Calculated properties

Calculations on SbTe3 (P4/mmm) with r2SCAN+rVV10 (remark: metallic, and in good metals electrons carry most of the heat) yield a bulk over shear modulus of 5.42, a longitudinal sound speed of 3.28 km/s, a transverse sound speed of 1.26 km/s, a mean sound speed of 1.43 km/s, a Debye temperature of 135 K and a minimum lattice thermal conductivity of 0.33 W/(m K).
With DFT-PBEsol, we obtain for a neutral Pd monovacancy (V_Pd) (10-fold site) in Pd5Sn7 (I4mm, No. 107) (supercell of 36 atoms) a density of states within about 0.4 eV of the Fermi level of 0.386 states/eV per atom.
With r2SCAN+rVV10, we obtain for Ag2Br2Cl (C2/m, No. 12) an elastic constant (C46) of 2.6 GPa.
Calculations on Rb4ThMo4O16 (C2/c, No. 15) with DFT-r2SCAN yield a field gradient Vzz (Th) of -36.7 ×10²¹ V/m², a field gradient's asymmetry (Th) of 0.48, a quadrupole coupling size (Th) of 2763 MHz and a highest NQR line (Th) of 796 MHz.
With DFT-r2SCAN, we obtain for a dilute B solute on P's site in Zr4CuP (P4/mcc) (remark: with a chemical potential of -3.6 eV for the replaced atom) a heat of solution from its element of -1.40 eV.
Calculations on Ti4BN3 (R-3m, No. 166) with DFT-PBEsol yield a density of 5.217 g/cm³, a mean distance to the nearest neighbour of 2.124 Å, a lattice constant a of 3.003 Å, a lattice constant c of 29.88 Å and a mean distance from the B site to its 6 nearest neighbours of 2.191 Å.
With DFT-r2SCAN, we obtain for Be2Hf7O16 (Fm-3m, No. 225) a formation energy of -3.18 eV per atom.
Calculations on TaWS2Se2 (P3m1) (+3% biaxial strain in the (0001) plane, other dimensions held) with r2SCAN+D3(BJ) yield a lowest optical phonon at the zone centre (negative if imaginary) of 18.77 cm⁻¹.
With DFT-r2SCAN, we obtain for Ac5NpN6 (C2/m, No. 12) a formation energy of -1.32 eV per atom.
With r2SCAN+SOC, we obtain for AgLaSn (P63/mmc, No. 194) (at the lattice parameters of MgLaSn) a density of states within about 0.2 eV of the Fermi level of 0.369 states/eV per atom.
With DFT-PBEsol, we obtain for Pb2FeNbO6 (Fm-3m, No. 225) (remark: not the ground state; doubtful: two programs disagree under PBEsol) a spin polarisation near the Fermi level of 1.07 % and a largest spin moment on one atom of 3.835 μB. As measured, PbFe0.5Nb0.5O3 (alloy, rhombohedral perovskite, R3) has an ordered moment of 0.8 μB (polycrystal, for Fe, 77 K, neutron diffraction).
With DFT-r2SCAN, we obtain for Sc2AuAl3 (Pmm2, No. 25) a states at the Fermi level per eV per atom of its element (Sc 3d) of 1.02, a states at the Fermi level per eV per atom of its element (Au 5d) of 0.11 and a states at the Fermi level per eV per atom of its element (Al 3p) of 0.27.
Calculations on Ti3Ni2Ga3 (P-62m) with DFT-r2SCAN (remark: metallic, and in good metals electrons carry most of the heat) yield a bulk over shear modulus of 1.98, a longitudinal sound speed of 5.97 km/s, a transverse sound speed of 3.28 km/s, a mean sound speed of 3.66 km/s, a Debye temperature of 448 K and a minimum lattice thermal conductivity of 1.2 W/(m K).
Calculations on SrLa3Al8 (R3m, No. 160) with DFT-r2SCAN yield a reflectance (450 nm) of 59 %, a reflectance (550 nm) of 61 %, a reflectance (633 nm) of 60 % and a reflectance (650 nm) of 60 %.
With DFT-r2SCAN, we obtain for Zr6Ni16Ge7 (Fm-3m) a rms displacement along one axis at 0 K (Zr) of 0.035 Å, a rms displacement along one axis at 0 K (Ni) of 0.041 Å and a rms displacement along one axis at 0 K (Ge) of 0.037 Å.
With r2SCAN+rVV10, we obtain for SrSn2Br6·5H2O (C2/c, No. 15) an electron mass (along a) of 1.1 m_e, an electron mass (along b) of 1.3 m_e and an electron mass (normal to the ab plane) of 30 m_e.
Calculations on HoRhIn5 (P4/mmm, No. 123) with DFT-r2SCAN yield an interband ε2 (0.5 eV) of 33, an interband ε2 (0.75 eV) of 32, an interband ε2 (1 eV) of 30, an interband ε2 (1.25 eV) of 25, an interband ε2 (1.5 eV) of 26 and an interband ε2 (2 eV) of 25.
With DFT-r2SCAN, we obtain for NaH2PO4·2H2O (P212121, No. 19) a rms displacement along one axis at 0 K (Na) of 0.070 Å, a rms displacement along one axis at 0 K (H) of 0.140 Å, a rms displacement along one axis at 0 K (P) of 0.048 Å and a rms displacement along one axis at 0 K (O) of 0.072 Å.
With HSE06 with spin–orbit coupling, we obtain for valence-band holes in ordered SrHf0.25Ti0.75O3 (Cmmm, No. 65) a Seebeck coefficient at 900 K (doping 1e+18 per cm³) of 839 μV/K, a Seebeck coefficient at 900 K (doping 1e+19 per cm³) of 641 μV/K, a Seebeck coefficient at 900 K (doping 1e+20 per cm³) of 443 μV/K and a Seebeck coefficient at 900 K (doping 1e+21 per cm³) of 246 μV/K.
Calculations on SmTeF (P4/nmm) with DFT-r2SCAN (remark: doubtful: it includes the strain energy of another functional's geometry) yield a formation energy of -2.76 eV per atom.
With DFT-r2SCAN, we obtain for TiTa5Ir2 (P-4m2) a mean Bader charge (Ti) of 1.25 e, a mean Bader charge (Ta) of 0.71 e and a mean Bader charge (Ir) of -2.39 e.
With DFT-r2SCAN, we obtain for Ba5Pt2O9 (P321, No. 150) (at T = 300 K) a lattice thermal conductivity within one 100 nm grain (a) of 1.1 W/(m K), a lattice thermal conductivity within one 100 nm grain (b) of 1.1 W/(m K) and a lattice thermal conductivity within one 100 nm grain (c) of 1.9 W/(m K).
Calculations on AuNbS2 (P-6m2, No. 187) with DFT-r2SCAN yield an elastic constant (C11) of 162 GPa, an elastic constant (C12) of 46.3 GPa, an elastic constant (C13) of 80.0 GPa, an elastic constant (C33) of 403 GPa and an elastic constant (C44) of 25.7 GPa.
Calculations on Sb replacing Te (Sb_Te) in CaScCuS2Te (Cmcm, No. 63) (site fraction 1/6) with DFT-PBEsol yield a calculated gap between filled and empty levels of 0.000 eV.